{"compound": "tetragonal silver cadmium indium sulfide (AgCd₂InS₄)", "space_group": "I4̄2m", "method": "r²SCAN+rVV10", "lattice vibrational entropy at 50 K [J/(mol K)]": 57.6, "lattice vibrational entropy at 100 K [J/(mol K)]": 124.0, "lattice vibrational entropy at 200 K [J/(mol K)]": 225.6, "lattice vibrational entropy at 298 K [J/(mol K)]": 296.8, "lattice vibrational entropy at 600 K [J/(mol K)]": 430.4, "lattice vibrational entropy at 1000 K [J/(mol K)]": 531.2}
{"compound": "orthorhombic CaNi₂O(PO₄)₂", "space_group": "Pnma", "method": "r²SCAN+U", "distance to the convex hull [meV atom⁻¹]": 85, "electronic density of states at the Fermi level N(EF) [per eV per atom]": 0.12, "γ_bare [mJ/(mol K²)]": 3.9, "theoretical density [g/cm^3]": 3.81}
{"compound": "tetragonal Mg-Cu-Ag compound Mg₂CuAg", "space_group": "P4/mmm", "method": "DFT-r2SCAN", "distance to the convex hull [meV atom⁻¹]": 45, "atomisation energy per atom [eV per atom]": 2.66, "electronic density of states at the Fermi level N(EF) [per eV per atom]": 0.28, "γ_bare [mJ/(mol K²)]": 2.64, "theoretical density [g/cm^3]": 5.48}
{"compound": "cubic cobalt indium oxide (Co₄InO₈)", "space_group": "F4̄3m", "system": "(001) slab, 8.1 Å thin film", "method": "PBEsol+DMFT", "γ [mJ/(mol K²)]": 47.80}
{"compound": "rhombohedral Hf-Mn-Co compound HfMn₂Co₉", "space_group": "R3̄m", "method": "DFT-r2SCAN", "distance to the convex hull [meV atom⁻¹]": 72, "atomisation energy per atom [eV per atom]": 4.71, "electronic density of states at the Fermi level N(EF) [per eV per atom]": 0.89, "γ_bare [mJ/(mol K²)]": 25.1, "theoretical density [g/cm^3]": 9.10, "ΔHf (incl. SOC) [eV per atom]": -0.097}
{"compound": "orthorhombic Mg-Rh-Zn compound Mg₆Rh₅Zn", "space_group": "Immm", "method": "DFT-r2SCAN", "distance to the convex hull [meV atom⁻¹]": 0.0, "atomisation energy per atom [eV per atom]": 3.72, "electronic density of states at the Fermi level N(EF) [per eV per atom]": 0.34, "γ_bare [mJ/(mol K²)]": 9.5, "theoretical density [g/cm^3]": 6.71}
{"compound": "tetragonal Ca-Y-Pd compound CaY₂Pd₉", "space_group": "P4/mmm", "method": "DFT-r2SCAN", "distance to the convex hull [meV atom⁻¹]": 18, "atomisation energy per atom [eV per atom]": 4.70, "electronic density of states at the Fermi level N(EF) [per eV per atom]": 0.53, "γ_bare [mJ/(mol K²)]": 15.0, "theoretical density [g/cm^3]": 9.48}
{"compound": "wurtzite AlP", "space_group": "P63mc", "method": "DFT-r2SCAN", "CV at 50 K [J/(mol K)]": 5.2, "CV at 100 K [J/(mol K)]": 16.2, "CV at 200 K [J/(mol K)]": 33.2, "CV at 298 K [J/(mol K)]": 40.8, "CV at 600 K [J/(mol K)]": 47.4, "CV at 1000 K [J/(mol K)]": 49.0, "measured": "AlP (F-43m): heat capacity 42 J/(mol K) (298 K)"}
{"compound": "tetragonal Ta-Fe compound Ta₅Fe", "space_group": "P4/mmm", "method": "PBEsol+DMFT", "γ [mJ/(mol K²)]": 14.310}
{"compound": "NiPd4Zn5", "space_group": "P4/mmm", "method": "DFT-r2SCAN", "distance to the convex hull [meV atom⁻¹]": 17, "atomisation energy per atom [eV per atom]": 3.35, "electronic density of states at the Fermi level N(EF) [per eV per atom]": 0.33, "γ_bare [mJ/(mol K²)]": 7.7, "theoretical density [g/cm^3]": 10.01}
{"compound": "cubic magnesium nickel oxide (Mg₆NiO₈)", "space_group": "Fm3̄m", "method": "r²SCAN+U", "lattice vibrational entropy at 50 K [J/(mol K)]": 3, "lattice vibrational entropy at 100 K [J/(mol K)]": 21, "lattice vibrational entropy at 200 K [J/(mol K)]": 104, "lattice vibrational entropy at 298 K [J/(mol K)]": 195, "lattice vibrational entropy at 600 K [J/(mol K)]": 412, "lattice vibrational entropy at 1000 K [J/(mol K)]": 592}
{"compound": "Ni9InSn2", "space_group": "P4/mmm", "method": "DFT-r2SCAN", "distance to the convex hull [meV atom⁻¹]": 29, "atomisation energy per atom [eV per atom]": 4.33, "electronic density of states at the Fermi level N(EF) [per eV per atom]": 0.68, "γ_bare [mJ/(mol K²)]": 19.2, "theoretical density [g/cm^3]": 9.68, "ΔHf (incl. SOC) [eV per atom]": -0.098}
{"compound": "amorphous Fe39Co31B20Ta10", "method": "DFT-r2SCAN", "remark": "a learned potential made the glass", "S_vib at room temperature [k_B per atom]": 3.13, "E_ZPE [meV atom⁻¹]": 47.8}
{"compound": "hexagonal rubidium gadolinium fluoride (RbGd₃F₁₀)", "space_group": "P6₃mc", "method": "DFT-r2SCAN", "CV at 50 K [J/(mol K)]": 73, "CV at 100 K [J/(mol K)]": 169, "CV at 200 K [J/(mol K)]": 273, "CV at 298 K [J/(mol K)]": 309, "CV at 600 K [J/(mol K)]": 339, "CV at 1000 K [J/(mol K)]": 346}
{"compound": "rhombohedral Ni-In compound Ni₃In₁₀", "space_group": "R3̄m", "method": "PET-MAD, harmonic, on a structure that the potential relaxed and DFT didn't", "MLIP ratio of the top to the bottom of the first phonon gap (1 if gapless)": 1.08, "MLIP zero-point energy E_ZPE [meV atom⁻¹]": 21.6, "vibrational entropy at 298 K by a learned potential [J/(mol K)]": 562}
{"compound": "orthorhombic barium manganese oxide (Ba₃Mn₇O₁₀)", "space_group": "Cmcm", "method": "harmonic phonons (r²SCAN+U, with PBEsol+U's Born charges)", "vibrational entropy at 298 K (r2SCAN+U) [J/(mol K)]": 516, "vibrational heat capacity Cv at 298 K from r2SCAN+U harmonic phonons [J/(mol K)]": 432, "minimum phonon frequency over cell-doubling q-points calculated with r2SCAN+U (negative values indicate imaginary modes) [cm^-1]": 10, "ratio of upper to lower edge of the lowest phonon band gap (r2SCAN+U, 1 if no gap)": 1, "ω_max(Γ) (r2SCAN+U, no LO-TO splitting) [cm^-1]": 576, "largest imaginary phonon frequency (r2SCAN+U, reported as negative, 0 if none) [cm^-1]": 0}